Simulation summary

HfCo<sub>2</sub>Ag [P4/mmm] by MS-B86bl => cell volume 56.02 Å³, number of atoms in the cell 4
RbLiO [P6<sub>3</sub>/mmc] by DFT (LDA) => volume of the unit cell 85.91 Å³, number of atoms in the cell 6, volume per atom 14.32 Å³
In2GaPBi2 [P3m1] by r2SCAN+D3(BJ)-ATM => cell volume 188.8 Å³, number of formula units Z 1
orthorhombic SrZrO<sub>3</sub> [Pnma] by HSEsol => conventional cell volume 269.6 Å³, number of formula units Z 4, volume per atom 13.48 Å³
Ca<sub>2</sub>GeAl [Cmcm] by PET-OMAD-S (machine-learned potential) => unit cell volume (Z = 4) 370.9 Å³
colquiriite-type LiSrAlF<sub>6</sub> by HSE06+D3 => cell volume V 224.6 Å³, number of formula units Z 2
SnGe [F-43m] by DFT-r2SCAN => cell volume 230.2 Å³, number of atoms in the cell 8
PbFBr [P4/nmm] by r2SCAN+SOC => conventional cell volume 135.4 Å³, number of atoms in the cell 6
Ca<sub>2</sub>Cu<sub>2</sub>Ga [Immm] by DFT-r2SCAN => volume of the conventional unit cell 204.9 Å³, number of atoms in the cell 10
NiSi<sub>3</sub>P<sub>4</sub> [I-42m] by DFT (LDA) => cell volume 270.8 Å³, number of atoms in the cell 16
CdZnNCl [R3m] by MACE-MPA-0 (machine-learned potential) => conventional cell volume (hexagonal axes) 233.4 Å³, number of formula units Z 3
SrU2O6 [Immm] by DFT-r2SCAN => unit-cell volume 242.1 Å³, number of atoms in the cell 18